First-principles data

Sc₂Ir₅InB₂ in P4/mbm, tetragonal
functional: DFT-r2SCAN
distance to the convex hull: 0.0 meV/atom
E_coh: 6.66 eV per atom
DOS at EF: 0.14 per eV per atom
Sommerfeld constant without mass enhancement: 3.4 mJ/(mol K²)
density ρ: 14.04 g/cc
formation energy per atom including spin-orbit coupling: -0.794 eV per atom

CuMnFeTe₃ in P2₁/m, monoclinic
functional: r²SCAN+rVV10
distance to the convex hull: 45 meV/atom
E_coh: 3.57 eV per atom
DOS at EF: 0.34 per eV per atom
Sommerfeld constant without mass enhancement: 4.86 mJ/(mol K²)
density ρ: 6.40 g/cc
formation energy per atom including spin-orbit coupling: -0.229 eV per atom

Er₄YAl₁₅ in R3̄m, rhombohedral
functional: DFT-r2SCAN
distance to the convex hull: 3 meV/atom
DOS at EF: 0.28 per eV per atom
Sommerfeld constant without mass enhancement: 13.0 mJ/(mol K²)
density ρ: 5.13 g/cc

B2 TiBe
functional: DFT-r2SCAN
distance to the convex hull: 27 meV/atom
E_coh: 4.40 eV per atom
DOS at EF: 0.24 per eV per atom
Sommerfeld constant without mass enhancement: 1.12 mJ/(mol K²)
density ρ: 3.76 g/cc

Sr3Cr2Ge3O12 in Ia-3d
functional: r²SCAN+U
CV at 50 K: 44 J/(mol K)
CV at 100 K: 140 J/(mol K)
CV at 200 K: 292 J/(mol K)
CV at 298 K: 374 J/(mol K)
CV at 600 K: 460 J/(mol K)
CV at 1000 K: 484 J/(mol K)

Mg₃₁BeSe₃₂ in P4̄3m, cubic, element: Be
functional: r²SCAN, harmonic
ω_upper/ω_lower of the lowest phonon gap (r2SCAN, 1 if none): 1.48
zero-point energy (ZPE) calculated with r2SCAN: 36.2 meV/atom
S_vib(298 K, r2SCAN): 2035 J/(mol K)
mean vibration frequency of beryllium atoms with the r²SCAN meta-GGA: 393 cm^-1
average force constant of the Be atoms from the r2SCAN meta-GGA: 85 N/m
square root of the one-axis MSD of beryllium atoms at 0 K calculated with the r²SCAN functional: 0.0742 Å

MAX-phase Mo₂GaC
functional: r²SCAN, quasi-harmonic to first order, at constant pressure, with the electrons' part, if any
constant-pressure heat capacity Cp at 300 K computed with the r2SCAN functional: 86.8 J/(mol K)

VRuCoSi₃ in Pmm2, orthorhombic
functional: PBEsol+DMFT
γel: 8.682 mJ/(mol K²)

La₄ZnSe₃ in I4/mmm, tetragonal
functional: r²SCAN+rVV10
distance to the convex hull: 14 meV/atom
E_coh: 5.11 eV per atom
DOS at EF: 0.46 per eV per atom
Sommerfeld constant without mass enhancement: 8.64 mJ/(mol K²)
density ρ: 6.22 g/cc

MnGaSe₃ in Cmc2₁, orthorhombic
functional: r²SCAN+rVV10
CV at 50 K: 43.0 J/(mol K)
CV at 100 K: 83.5 J/(mol K)
CV at 200 K: 111.0 J/(mol K)
CV at 298 K: 118.0 J/(mol K)
CV at 600 K: 123.0 J/(mol K)
CV at 1000 K: 124.0 J/(mol K)

Mg₃Ta₂Al₁₈ in Fd3̄m, cubic
functional: DFT-r2SCAN
CV at 50 K: 87 J/(mol K)
CV at 100 K: 278 J/(mol K)
CV at 200 K: 460 J/(mol K)
CV at 298 K: 515 J/(mol K)
CV at 600 K: 559 J/(mol K)
CV at 1000 K: 568 J/(mol K)

Ta3W in Pm-3n
functional: DFT-r2SCAN
distance to the convex hull: 82 meV/atom
E_coh: 7.94 eV per atom
DOS at EF: 1.22 per eV per atom
Sommerfeld constant without mass enhancement: 11.56 mJ/(mol K²)
density ρ: 16.97 g/cc
formation energy per atom including spin-orbit coupling: 0.017 eV per atom